DFT results

At the SevenNet-l3i5+D3(BJ) (machine-learned potential) level, WMoS2Se2 [#156] shows a unit cell volume of 112.8 Å³, a number of atoms in the cell of 6 and a volume per atom of 18.80 Å³.
According to DFT (r2SCAN), the Ba-Zn-Ag-Sn compound Ba2ZnAg3Sn4 [#115] has a unit cell volume of 265.6 Å³ and a number of formula units Z of 1.
At the HSE06+D3 level, CdBe4Te5 [I-4] shows a unit cell volume (20 atoms) of 465.2 Å³.
At the DFT-PBEsol level, Y2IrAuC (yttrium iridium gold carbide) [#123] shows a unit cell volume (Z = 1) of 93.65 Å³ and a volume per atom of 18.73 Å³.
According to MACE-MPA-0 (machine-learned potential), Ti6P2O [#12] has a unit cell volume of 246.9 Å³, a number of formula units Z of 2 and a volume per atom of 13.72 Å³.
At the DFT (r2SCAN) level, the Nd-Tl compound Nd3Tl5 [#63] shows a unit cell volume (Z = 4) of 911.4 Å³.
According to Stillinger-Weber (force field), Hg4S2TeSe [#6] has a unit cell volume of 222.1 Å³ and a number of atoms in the cell of 8.
At the vdW-DF2 level, Ag2In2STe2Se [#5] shows a unit cell volume of 538.5 Å³ and a number of formula units Z of 2.
According to SevenNet-l3i5+D3(BJ) (machine-learned potential), LaBiAl2O6 (lanthanum bismuth aluminum oxide) [#125] has a unit cell volume of 216.8 Å³ and a number of formula units Z of 2.
At the MACE-MPA-0 (machine-learned potential) level, zinc blende scandium nitride shows a unit cell volume of 117.8 Å³ and a number of formula units Z of 4.
At the DFT (r2SCAN) level, U4BC4 [#139] shows a unit cell volume of 257.4 Å³ and a number of atoms in the cell of 18.
At the hybrid DFT (HSE06) level, Ca5VO6 (calcium vanadium oxide) [#12] shows a unit cell volume of 313.2 Å³, a number of atoms in the cell of 24 and a volume per atom of 13.05 Å³.